First-principles data

Crystal & Symmetry & Theory & Resistivity times mean free path along worst axis [×10⁻¹⁶ Ω m²] & Spin polarisation of current [%] \\
\hline
tetragonal Ni-Rh-Ir compound NiRh$_{2}$Ir & P4mm & r²SCAN & 5.65 & -13 \\